DFT results

## CuPd2S4 (Fd-3m)
DFT (r2SCAN) results
bare Drude plasma energy: 3.09 eV
energy of the lowest-lying plasmon: 20.55 eV
total solar absorptance of an opaque surface: 48 %
luminous transmittance of a 10 nm thick film: 21 %
mean interband ε″ (800–2500 nm): 14

## glassy 34.4Al2O3–18.3Y2O3–29SiO2–18.3HfO2 (mol%)
r²SCAN+rVV10 results
remark: a learned potential made the glass
mass density ρ_m: 4.412 g/cc
Young modulus: 124 GPa
average cation coordination number: 5.08
mean bond distance: 1.974 Å
energy of formation: -3.40 eV per atom

## CoNiAl2(001) surface (P4/mmm), half a layer of Ni termination above Al
DFT (r2SCAN) results
on-site magnetic moment μ of the outermost Co atoms: 0.79 Bohr magnetons

## V6AuSi (Pm-3), neutral Au-on-V antisite, 32-atom cell
PBEsol+DMFT results
max. long-lived d moment (PM state): 0.441 Bohr magnetons
max. instantaneous d moment: 1.945 Bohr magnetons

## anti-CdI2-type dititanium oxide(0001) surface, half a layer of O termination above Ti
DFT (r2SCAN) results
surface energy σ: 1.81 J/m^2

## Eu2Os2B2C (C2/m)
DFT (r2SCAN) results
magnetization M: 0.00 μB per atom

## Rb3MnBr7 (P4/mbm)
r²SCAN + SOC results
anisotropy constant K: -0.086 MJ/m³
magnetic anisotropy energy (MAE): -0.20 meV per magnetic atom
total spin magnetisation (μ₀M_spin): 0.10 T

## aluminum tantalate (I4_1md), interstitial aluminum
r²SCAN with HSE06 band edges results
remark: further charges may be stable
(3+/2+) thermodynamic transition level above the valence band edge: 3.50 eV
(3+/2+) thermodynamic transition level below the conduction band edge: 0.78 eV

## Ba8Bi3Sb2 (Cmmm)
r²SCAN+rVV10 results
mean Bader effective charge Q_B of Ba: 1.20 e
mean Bader effective charge Q_B of Bi: -1.83 e
mean Bader effective charge Q_B of Sb: -2.07 e

## gallium nitride
r²SCAN+rVV10 results
mass per unit volume: 6.15 g/cc
cohesive energy: 4.63 eV per atom
experiment: density 6.1 g/cm³ (wurtzite, 300 K), cohesive energy 4.48 eV per atom

## HfNbN (P3m1)
DFT (r2SCAN) results
reflectivity for light of wavelength 450 nm: 49 %
reflectivity for light of wavelength 550 nm: 52 %
reflectivity for light of wavelength 633 nm: 53 %
reflectivity for light of wavelength 650 nm: 53 %

## Hf2PbC (P63/mmc), +1.5% biaxial strain in the (0001) plane, other dimensions held
DFT (r2SCAN) results
lowest Γ-point phonon frequency excluding acoustic modes (imaginary reported as negative): 43.14 cm-1